1. ordered GeTe0.75Se0.25 (space group P2/c, no. 13): r2SCAN+rVV10 unit cell volume (16 atoms) 413.9 Å³
2. Rb3USb3Se8 (space group R-3m): r2SCAN+rVV10 unit cell volume (hexagonal axes, Z = 3) 1455 Å³, volume per atom 32.33 Å³
3. AuPbCl3 (space group Pm, no. 6): r2SCAN unit cell volume (5 atoms) 162.3 Å³, volume per atom 32.45 Å³
4. In4Sb2S9 (space group P-3c1, no. 165): r2SCAN unit cell volume (30 atoms) 704.1 Å³
5. CaTaO2 (space group C2/m, no. 12): vdW-DF-C09 unit cell volume (Z = 2) 92.55 Å³, volume per atom 11.57 Å³
6. K2PdF3Cl (space group Amm2, no. 38): PET-MAD-S 1.6 (machine-learned potential) unit cell volume 276.2 Å³, number of formula units Z 2
7. Hf2PdAu3 (space group P4mm): r2SCAN unit cell volume (6 atoms) 107.5 Å³
8. chalcopyrite LiGaTe2 (space group I-42d, no. 122): LDA unit cell volume 451.0 Å³, number of formula units Z 4, volume per atom 28.19 Å³
9. InBi2Se4 (space group R-3m): rVV10 unit cell volume (hexagonal axes) 607.2 Å³, number of atoms in the cell 21
10. Na3TlLa4Se8 (space group R-3m, no. 166): r2SCAN unit cell volume (hexagonal axes, Z = 3) 1434 Å³
11. LiLuTe2 (space group P63mc, no. 186): r2SCAN+rVV10 unit cell volume 219.9 Å³, number of formula units Z 2
12. TiRu3P2 (space group Pmc21): r2SCAN+D3(BJ)-ATM unit cell volume (12 atoms) 159.4 Å³, volume per atom 13.29 Å³